First-principles data

crystal, space group, method, magnetic moment [μB/formula unit]
Y12Ni6Pb, Im-3, r2SCAN, 1.80